Simulation summary

At the r²SCAN level, MnPd₅Zn₄ [P4/mmm, tetragonal] shows a volume of the unit cell (10 atoms) of 141.0 Å³.
According to SCAN, SrPbHf₂O₆ [Fm3̄m, cubic] has a unit cell volume of 549.8 Å³ and a number of formula units Z of 4.
According to r²SCAN, Li₃Cu₃As₂S₈ [P4̄, tetragonal] has a unit cell volume (16 atoms) of 304.0 Å³.
According to GGA-PBEsol, In3Al3P5Sb [P3m1] has a cell volume of 288.8 Å³, a number of atoms in the cell of 12 and a volume per atom of 24.07 Å³.
At the r2SCAN+rVV10 level, Cs2MgPu2S6 [C2/m] shows a unit cell volume of 658.9 Å³ and a number of formula units Z of 2.
According to r2SCAN+rVV10, BeHPO₄·H₂O [P1, triclinic] has a conventional cell volume (Z = 1) of 90.60 Å³.
At the PET-OMat-S (machine-learned potential) level, Co2AlSi [P21] shows a cell volume of 91.23 Å³, a number of atoms in the cell of 8 and a volume per atom of 11.40 Å³.
At the GGA-PBE level, rock-salt PbSe [Fm-3m] shows a unit cell volume (8 atoms) of 242.4 Å³.
At the r²SCAN level, Fe₈Ga [I4/mmm, tetragonal] shows a volume of the conventional unit cell (18 atoms) of 215.5 Å³.
At the LDA level, TiCu₂Al [P4mm, tetragonal] shows a unit cell volume of 51.94 Å³ and a number of atoms in the cell of 4.
According to SevenNet-l3i5 (machine-learned potential), Ni₆CoAl [P4/mmm, tetragonal] has a unit cell volume (8 atoms) of 88.35 Å³.
According to r2SCAN+rVV10, CsKCuSb [Cmcm, orthorhombic] has a unit cell volume (Z = 4) of 554.6 Å³.
At the r²SCAN level, SrSb2 [P21/m] shows a volume of the conventional unit cell of 195.1 Å³, a number of formula units Z of 2 and a volume per atom of 32.51 Å³.
According to r²SCAN, LiRuSn₄ [I4/mcm, tetragonal] has a conventional cell volume (24 atoms) of 496.6 Å³.
At the r2SCAN+rVV10 level, Tl₃SbBr₆ [P2₁/c, monoclinic] shows a unit-cell volume of 684.4 Å³ and a number of atoms in the cell of 20.
According to PET-OMAD-S (machine-learned potential), defect chalcopyrite zinc indium telluride has a unit cell volume of 457.2 Å³, a number of formula units Z of 2 and a volume per atom of 32.66 Å³.
At the r2SCAN+rVV10 level, Ba₂TiSnO₆ [Fm3̄m, cubic] shows a cell volume of 532.5 Å³ and a number of formula units Z of 4.
At the GGA-PBEsol level, HfTi₂NbSi₈ [Amm2, orthorhombic] shows a cell volume V of 349.9 Å³ and a number of atoms in the cell of 24.
At the EAM (force field) level, Ti₆Co₄CuAg [I4/mmm, tetragonal] (remark: doubtful: it relaxed to a cell whose proportions differ from the given one's by over 8%) shows a cell volume V of 358.9 Å³, a number of formula units Z of 2 and a volume per atom of 14.96 Å³.
According to r²SCAN, Na₂ZnGeO₄ [Pc, monoclinic] has a volume of the unit cell (Z = 2) of 211.7 Å³.
According to GGA-PBEsol, In4GaPSb4 [R3m] has a volume of the conventional unit cell (hexagonal axes) of 944.4 Å³ and a number of formula units Z of 3.
At the r²SCAN level, Sn3SSeTe [Cm] shows a conventional cell volume (12 atoms) of 345.0 Å³.
According to HSE06+D3, aluminum monoselenide [R3̄m, rhombohedral] has a unit-cell volume (hexagonal axes, 12 atoms) of 287.8 Å³ and a volume per atom of 23.98 Å³.
At the GGA-PBEsol level, Heusler Co₂MnGa shows a unit cell volume of 180.9 Å³ and a number of formula units Z of 4.
According to PET-MAD-S 1.6 (machine-learned potential), Nb₆PtGa [I4/mmm, tetragonal] has a unit cell volume (16 atoms) of 277.9 Å³ and a volume per atom of 17.37 Å³.
At the HISS+SOC level, Au₆As₂O₆SeS [R3, rhombohedral] shows a volume of the unit cell (hexagonal axes, 48 atoms) of 927.9 Å³.
According to GGA-PBEsol, GdCr₄C₄ [I4/m, tetragonal] has a cell volume V (Z = 2) of 190.0 Å³.
At the r²SCAN level, Cs₂SnBrClI₄ [I4mm, tetragonal] shows a unit cell volume of 769.2 Å³, a number of formula units Z of 2 and a volume per atom of 42.73 Å³.
According to HSE, Mn4CuTe8 [F-43m] has a unit cell volume (Z = 4) of 1414 Å³.
At the r²SCAN level, LaZn [Pnma, orthorhombic] shows a cell volume of 217.2 Å³ and a number of formula units Z of 4.
According to GGA-PBE, rock-salt YAs [Fm-3m] has a volume of the conventional unit cell (Z = 4) of 197.7 Å³ and a volume per atom of 24.71 Å³.
At the r²SCAN level, niobium iron antimonide half-Heusler shows a unit-cell volume of 208.0 Å³, a number of atoms in the cell of 12 and a volume per atom of 17.33 Å³.